First-principles data

At the DFT (PBE) level, Al1 La2 O6 Y1 in #187 shows a unit cell volume of 153.8 Å³, a number of atoms in the cell of 10 and a volume per atom of 15.38 Å³.
At the DFT (PBEsol) level, La2GaAl2Sn in Ama2 shows a unit-cell volume (Z = 8) of 1189 Å³ and a volume per atom of 24.76 Å³.
According to r²SCAN+rVV10, Cd4 Na3 S8 V1 in #81 has a unit cell volume of 402.7 Å³ and a number of formula units Z of 1.
According to PET-MAD-S 1.6 (machine-learned potential), Hg6 S1 Se5 in #156 has a volume of the unit cell (12 atoms) of 350.2 Å³.
At the DFT (r2SCAN) level, Se2 Y3 in #166 shows a unit cell volume (hexagonal axes, Z = 3) of 400.0 Å³.
At the DFT (PBE) level, Mo2 W1 in #139 shows a unit cell volume of 95.58 Å³, a number of atoms in the cell of 6 and a volume per atom of 15.93 Å³.
According to DFT (r2SCAN), barium tritelluride in #113 has a conventional cell volume of 289.7 Å³ and a number of formula units Z of 2.
At the DFT (r2SCAN) level, pyrite-type gold diantimonide shows a unit-cell volume (12 atoms) of 305.2 Å³ and a volume per atom of 25.43 Å³.
At the MACE-MPA-0 (machine-learned potential) level, CsCl-type MgSc shows a conventional cell volume of 46.42 Å³ and a number of formula units Z of 1.
According to DFT (PBEsol), Co1 Ga1 Mn1 Ta1 in #216 has a cell volume V (16 atoms) of 202.4 Å³.
According to DFT (PBEsol), Li2 Se2 Sr1 in #164 has a volume of the unit cell of 112.5 Å³, a number of atoms in the cell of 5 and a volume per atom of 22.51 Å³.
At the DFT (PBEsol) level, Al9 Ti2 W1 in #123 shows a unit cell volume of 183.3 Å³ and a number of formula units Z of 1.